DFT results

When the Al₃Fe₄Mn(110) surface in P4/mmm, tetragonal (t_film = 9.9 Å) is calculated with PBEsol (remark: doubtful), the net moment is 0.66 μB per atom.
We ran r2SCAN on ordered Cd₀.₆Hg₀.₄Se₀.₂Te₀.₈ in R3m, rhombohedral (-2.4% equibiaxial strain in (101̄0), other strain components zero) and found that its lowest optical phonon at the zone centre (negative if imaginary) is 14.14 cm⁻¹.
We ran PET-MAD-S 1.6 (machine-learned potential) on Ir₈Pd in I4/mmm, tetragonal and found that its bulk modulus is 268 GPa.
When AlCuIrZr in F4̄3m, cubic is calculated with vdW-DF-cx, the calculated band gap is 0.00 eV.
We ran r2SCAN on the As₃Ni₂RhY₃(312) surface in Cmcm, orthorhombic (non-spin-polarized) and found that its work function is 3.85 eV.
We ran HSE06 on F-43m InAs(110) on I-42d CuGaTe2(110) (remark: this method missed its lab check) and found that its conduction offset (film less substrate) is -1.19 eV.
When Ti2PtSiGe in Pmc21 is calculated with HSE06, the energy of formation is -0.87 eV per atom.
We ran r2SCAN on LiBe2BO4 in Pmn21 and found that its bulk modulus is 199 GPa.
We ran r2SCAN on AgBa₂Pd in P4/mmm, tetragonal and found that its mean Bader basin volume (Ba) is 28.1 Å³, its mean Bader basin volume (Pd) is 33.1 Å³ and its mean Bader basin volume (Ag) is 35.5 Å³.
When Be₆Ir₇U₄ in Im3̄m, cubic is calculated with r2SCAN, the shear modulus is 58 GPa and the Young's modulus is 155 GPa.
We ran PET-OMat-S (machine-learned potential) on Cr3NiAl4 in P4/mmm and found that its bulk modulus is 121 GPa.
We ran HSE06 on CaCl₆InV in P312, trigonal and found that its calculated band gap is 1.76 eV.
When a randomly mixed alloy of V₀.₀₆₂Pb₀.₉₃₈O in P4/nmm, tetragonal is calculated with r²SCAN+rVV10, the mixing energy is 11.1 meV/atom, the interaction parameter is 0.379 eV per shared site, the density is 9.09 g/cm³ and the volume above Vegard's law is 0.9 %.
We ran HSE06 on C12H24Cl2N4NiO18Sr2 in P-1 and found that its sizes of the largest moments within atomic spheres (Ni) is 1.71 μB.
We ran r2SCAN on Ga₄MnPt₃Y₂ in P4̄m2, tetragonal and found that its mean Bader charge (Y) is 1.82 e, its mean Bader charge (Mn) is 0.52 e, its mean Bader charge (Pt) is -1.63 e and its mean Bader charge (Ga) is 0.18 e.
We ran HSE06 on a random alloy of Ni0.25Fe0.75WO4 in P2/c and found that its calculated band gap is 2.26 eV.